Crystal & Symmetry & Case & Method & Remark & Result \\
\hline
Au6Sn2Si & P21/c & - & DFT-r2SCAN & - & occupation n_3p per Si atom 3.0; barycentre of the filled part of the Si 3p band referenced to the Fermi energy -4.65 eV \\
CaIn$_2$F$_8$ & C2/m, no. 12 & - & DFT-r2SCAN & - & electronic dielectric constant 2.20; lattice contribution to the static dielectric constant 5.19; refraction index 1.48; birefringence 0.054; reflectivity below the band gap 0.038; electronic polarisability 10.9 Å³ per formula unit \\
Sr$_3$CoRhO$_6$ & C2/c, no. 15 & for T = 300 K & r2SCAN+U & - & lattice thermal conductivity (κ$_l$) along [100] 2.0 W/(m·K); κ$_L$,b 1.8 W/(m·K); lattice thermal conductivity along the c axis 2.3 W/(m·K) \\
Sr$_2$CrMoO$_6$ & P2$_1$/c, no. 14 & - & r2SCAN+U & - & hole effective density of states (Nv) at 300 K 3.4e+20 cm⁻³; separation of the two highest valence bands in the VBM spin channel 0.00 eV; depth of the opposite-spin valence-band top below the VBM 0.57 eV \\
ZrPtGe$_2$ & P4/nmm, no. 129 & - & DFT-r2SCAN & - & formation energy from the elements -0.66 eV per atom \\
Co$_6$Fe$_3$Ta glass & - & - & DFT-r2SCAN & a learned potential made the glass & density 9.753 g/cc; mean number of nearest neighbours 12.7; mean bond distance 2.580 Å; energy of formation from the elements 0.053 eV per atom \\
Ca2ThH8 & Immm & - & DFT-r2SCAN & - & magnitude of C$_Q$(Th) 950 MHz; position of the highest-frequency peak in the thorium NQR spectrum 285 MHz \\
NiVO$_3$ & P$\bar{1}$, no. 2 & - & r2SCAN+U & - & maximum integrated spin magnetization within an atomic sphere 1.65 Bohr magnetons \\
Ba$_8$SrAg$_2$ & C2/m, no. 12 & - & DFT-r2SCAN & - & shortest Sr–Ag distance 3.22 Å; shortest Ba–Ag distance 3.36 Å \\
MgVF4 & Cmmm & - & r2SCAN+U & - & occupation n_3d per V atom 3.4; DOS-weighted average of E − E$_{VBM}$ over occupied V 3d states -0.75 eV; occupation n_2p per F atom 5.8; DOS-weighted average of E − E$_{VBM}$ over occupied F 2p states -6.49 eV \\
Li3NpO4 & I4/mmm & - & DFT-r2SCAN & - & net magnetization 0.00 μB per atom \\
MgLa$_2$Y & I$\bar{4}$m2, no. 119 & - & DFT-r2SCAN & - & a 5.033 Å; unit cell dimension c 10.28 Å; density 4.987 g/cc; average nearest-neighbour interatomic distance 3.559 Å; shortest interatomic distance 3.559 Å \\
Au8AlGe2 & Immm & - & DFT-r2SCAN & - & magnitude of C$_Q$(Ge) 24.6 MHz; position of the highest-frequency peak in the germanium NQR spectrum 3.83 MHz \\
Cs$_2$Ta(O$_2$)ClF$_4$ & Cmc2$_1$, no. 36 & - & r2SCAN+rVV10 & - & compression modulus 14 GPa \\
P6/mmm TaB2(0001) on P63mc CdS(10-10) & - & - & r2SCAN+rVV10 & - & closest atomic contact across the interface 2.46 Å; interface dipole potential -0.0855 eV \\
Ti$_2$RhPd & P4/mmm, no. 123 & - & DFT-r2SCAN & - & occupation n_3d per Ti atom 2.8; barycentre of the filled part of the Ti 3d band referenced to the Fermi energy -2.07 eV; occupation n_4d per Rh atom 8.3; barycentre of the filled part of the Rh 4d band referenced to the Fermi energy -3.06 eV; occupation n_4d per Pd atom 9.2; barycentre of the filled part of the Pd 4d band referenced to the Fermi energy -4.10 eV \\
Ta$_2$ZnGa$_3$ & R$\bar{3}$m, no. 166 & - & DFT-HSE06 & - & density of states N(E) averaged over approximately E$_F$ ± 0.2 eV 0.164 states/eV per atom \\
CsCuScCl5 & C2/c & - & r2SCAN+rVV10 & - & magnitude of C$_Q$(Cu) 5.53 MHz; position of the highest-frequency peak in the copper NQR spectrum 2.79 MHz; V$_{zz}$ at the Sc nucleus -1.30 ×10²¹ V/m²; EFG asymmetry (Sc) 0.46; magnitude of C$_Q$(Sc) 6.93 MHz; position of the highest-frequency peak in the scandium NQR spectrum 1.45 MHz \\
Li$_4$Sr$_3$Ge$_2$N$_6$ & C2/m, no. 12 & free carriers (electrons) & HSE06 + SOC & - & maximum power factor per unit relaxation time (PF/τ) for Seebeck magnitudes ≥ 100 μV/K at 300 K 7.9 ×10¹⁰ W/(m K² s) \\
Yb$_3$CoSn$_6$ & Cmcm, no. 63 & - & DFT-r2SCAN & - & V$_{zz}$ at the Co nucleus 3.97 ×10²¹ V/m²; EFG asymmetry (Co) 0.81; magnitude of C$_Q$(Co) 40.3 MHz; position of the highest-frequency peak in the cobalt NQR spectrum 8.03 MHz \\
Sc$_4$HfZr & C2/c, no. 15 & - & DFT-r2SCAN & - & DOS(E$_F$) (with SOC) 0.98 per eV per atom; E$_{coh}$ with spin-orbit coupling 4.59 eV per atom \\
Ti$_2$PtNiGe$_2$ & R3m, no. 160 & uniaxial strain ∥ [0001]: -2% & DFT-PBEsol & - & atomic volume 15.8 A^3/atom \\
Hf$_5$ZnSn$_3$ & P6$_3$/mcm, no. 193 & - & DFT-r2SCAN & - & net magnetization 0.00 μB per atom \\
HfCoRu$_2$C & P4/mmm, no. 123 & - & DFT-r2SCAN & - & T$_C$ 285 K; MFA critical temperature T$_c$ 336 K; Weiss temperature θ$_W$ 336 K; magnon bandwidth W 260 meV \\